Simulation summary

Pt2Sn3 [P63/mmc] was studied in r2SCAN, where its wavelength of the dip in R(λ) equals 580 nm and its reflectivity at the dip wavelength equals 57 %.

ordered ScIn₀.₂₅Ga₀.₇₅ [Pmm2, #25] was studied in r2SCAN, where its E_f equals -0.60 eV atom⁻¹.

GaRuZr [P6̄2m, #189] was studied in r2SCAN, where its Ga quadrupolar coupling constant C_Q (absolute value) equals 18.2 MHz and its highest-frequency Ga NQR line equals 9.46 MHz.

Within r2SCAN, V₂Sr₂BaO₈ [R3̄m, #166] is found to have an in-plane (ab) electron effective mass of 3.0 m_0 and a m_e* along c of 2.6 m_0.